Simulation summary

* NH4PCl4 (#2): r2SCAN+D4 volume 19 Å³/atom
* Sn2STe, ultrathin sheet, +1% biaxial strain in its plane: PET-OMat-S (machine-learned potential) lowest optical phonon at the zone centre (negative if imaginary) -105.0 cm⁻¹
* KCo2F7 (#12): r2SCAN+U density 3.86 g/cm³, energy above competing phases 48 meV/atom
* Li2SiAs2 (#72): r2SCAN density 3.18 g/cm³, cohesive energy 3.21 eV/atom
* Zr6Co23 (#225): r2SCAN density 8.35 g/cm³, energy above competing phases -40 meV/atom, cohesive energy 5.12 eV/atom, states at Fermi level 0.68 per eV per atom
* AgAl (#166): PET-OMAD-S (machine-learned potential) (remark: without LO-TO splitting) highest zone-center phonon frequency 330 cm-1
* PtGe (#186): r2SCAN density 12.29 g/cm³, mean distance to the nearest neighbour 2.462 Å, lattice constant a 3.175 Å, lattice constant c 8.282 Å, mean distance from the Pt site to its 4 nearest neighbours 2.471 Å
* HfMoC (#156): PBEsol formation energy -0.5 eV/atom
* Bi2O2S (#58): r2SCAN+D4 static dielectric constant 233
* ScAgS2 (#156): PBEsol volume 20 Å³/atom
* rock-salt TiN (#225), +2.4% uniaxial strain along [111], other dimensions held: MEAM (force field) lowest optical phonon at the zone centre (negative if imaginary) 524.3 cm⁻¹
* Ta3Mo2Ru3B2 (Amm2): r2SCAN formation energy -0.4 eV/atom